Simulation summary

* MgCuCaF6 (space group P-31c, #163): r2SCAN (remark: elastically unstable) mass per unit volume 3.52 g/cm^3
* Pd5PtIn2 (space group Pbam): r2SCAN density of states at the Fermi energy including spin-orbit interaction 0.73 per eV per atom
* AlNS2Cl4 (space group Pnma): r2SCAN+rVV10 b-axis hole mass m_h,b 1.7 m_e, effective hole mass along the crystallographic c axis 7.6 m_e, hole effective mass along a 8.0 m_e
* Mn40Fe15B (space group P1): r2SCAN mass per unit volume 6.81 g/cm^3, signed distance to the hull of all other phases (positive above) 112 meV/atom, cohesive energy E_c 3.57 eV atom⁻¹, N(E_F) 0.58 per eV per atom
* cubic BTO (space group Pm-3m, #221), +1.5% shear, axes [001] and [110]: WC computed band gap E_g 1.77 eV; vs experiment: unstrained BaTiO3 (Pm-3m): band gap 3.41 eV (thermal gap from high-temperature equilibrium conductivity (above 600 C), conductivity minimum vs PO2)
* Ni2VO7P (space group Cm, #8), evaluated at temperature T = 300 K: r2SCAN+U phonon frequency at 50% of cumulative κ_lat (grain size 100 nm) 80 cm⁻¹, phonon frequency at 90% of cumulative κ_lat (grain size 100 nm) 224 cm⁻¹
* Zr6O (space group Pnma, #62): r2SCAN EFG V_zz (O) 0.28 ×10²¹ V/m², asymmetry parameter η of the O EFG tensor 0.00, magnitude of e²qQ/h at the O site 0.173 MHz, O NQR frequency ν_NQR (highest line) 0.052 MHz
* K2UBrCl6 (space group P1): r2SCAN+U volume magnetization μ_0M 0.032 T
* (NH4)2Ni(H2P2O7)2·2H2O (space group P-1, #2): r2SCAN+U+rVV10 computed band gap E_g 4.99 eV
* C20H14O4 (space group P-1, #2): r2SCAN with spin–orbit coupling VB spin splitting 0.00 meV, α (VB spin splitting) 0.00 eV Å, conduction band spin-splitting energy 0.00 meV, CB spin-splitting coefficient α 0.00 eV Å
* La8RuRhPt2 (space group P2/m): r2SCAN La 5d partial density of states at the Fermi level per eV per La atom 0.86, La 4f partial density of states at the Fermi level per eV per La atom 0.080, Ru 4d partial density of states at the Fermi level per eV per Ru atom 0.14, Rh 4d partial density of states at the Fermi level per eV per Rh atom 0.11, Pt 5d partial density of states at the Fermi level per eV per Pt atom 0.090
* tetradymite-type Bi2Te2Se (space group R-3m, #166): r2SCAN+rVV10 u_rms,∥c(Bi, 298 K) 0.132 angstrom, root-mean-square displacement of bismuth perpendicular to the c axis at 298 K 0.108 angstrom, u_rms,∥c(Te, 298 K) 0.121 angstrom, root-mean-square displacement of tellurium perpendicular to the c axis at 298 K 0.105 angstrom, u_rms,∥c(Se, 298 K) 0.110 angstrom, root-mean-square displacement of selenium perpendicular to the c axis at 298 K 0.102 angstrom
* MnWO4 (space group Cmcm): r2SCAN+U convex hull distance ΔE_hull 74 meV/atom, mass per unit volume 5.84 g/cm^3; vs experiment: MnWO4 (huebnerite, P2/c): density 7.2 g/cm³ (mineral, from specific gravity)
* KBrCl2 (space group R-3m): r2SCAN hole effective mass (harmonic mean over directions) 1.828 m_e, Hill shear modulus 3.80 GPa, aggregate Young's modulus Y (VRH) 10.50 GPa, C11 19.21 GPa, C12 14.45 GPa
* ZnCu2GeSe2S2 (space group Fmm2, #42): r2SCAN m*_DOS (electrons) 0.12 m_e, effective density of states for electrons at room temperature 1e+18 per cm³, energy distance from the lowest conduction band to the next 1.45 eV, effective mass of holes 0.54 m_e, hole DOS mass m_dh 0.95 m_e, valence-band effective DOS at room temperature 2.3e+19 per cm³
* P-3m1 Mg3Sb2(10-11) on I4/mmm Ba2HfS4(110): r2SCAN+rVV10 with HSE06 band edges E_v(Mg3Sb2) - E_v(Ba2HfS4) 2.07 eV, E_c(Mg3Sb2) - E_c(Ba2HfS4) 0.97 eV
* MgMnSe2 (space group Pna21): r2SCAN+rVV10 B/G 3.50, longitudinal speed of sound 4.33 km/s, shear wave velocity 1.97 km/s, mean sound speed 2.22 km/s, Debye temperature θ_D 225 K, minimum phonon thermal conductivity 0.53 W/m-K
* Nb2RuPdSn2 (space group I-42d), (001) surface, ending in Nb2Sn2 over RuPd, from the bulk band edges: r2SCAN surface ionization energy 4.68 eV
* BiBaSbO6 (space group P-31c, #163), F-for-O substitution (FO), μ_i fixed by the host's decomposition phases: r2SCAN with HSE06 band edges (remark: further charges may be stable) defect formation enthalpy with the Fermi energy at midgap 0.63 eV
* MgCaSbI (space group R-3m, #166): r2SCAN+rVV10 convex hull distance ΔE_hull 7 meV/atom, cohesive energy E_c 3.31 eV atom⁻¹, mass per unit volume 3.93 g/cm^3, formation energy E_f calculated with spin–orbit coupling (SOC) -1.229 eV atom⁻¹
* AlZn2Rh4Zr (space group P4/mmm, #123): r2SCAN electron–phonon mass-enhancement parameter λ 0.12, proportion of the total e-ph coupling strength λ carried by the three lowest-lying branches 29 %, critical temperature for superconductivity 0.00 K, anisotropic T_c 0.00 K, electronic heat capacity coefficient renormalised by electron-phonon coupling 5.3 mJ/(K² mol of formula units), total density of states at E_F (spin up + spin down) 0.25 per eV per atom
* Ba2NiO6H6 (space group P2_1/c, #14): r2SCAN+U maximum phonon wavenumber 3749 cm⁻¹, maximum ω_LO(Γ) 3749 cm⁻¹, phonon band center 816 cm⁻¹, θ_D (from mean phonon frequency) 1565 K, largest phonon band gap 2763 cm⁻¹, ZPE 151.7 meV/atom
* CuAu-ordered AlGaAs2 (space group P-4m2, #115), evaluated at temperature T = 600 K: r2SCAN frequency at 50% cumulative lattice thermal conductivity 60 cm⁻¹, frequency at 90% cumulative lattice thermal conductivity 121 cm⁻¹
* 2H-molybdenum ditelluride: r2SCAN conduction band edge slope dE_c/dT at room temperature with fixed lattice parameters -0.18 meV/K, zero-point renormalization of the conduction band minimum at fixed lattice parameters -21 meV, conduction band edge shift at room temperature (fixed lattice) -59 meV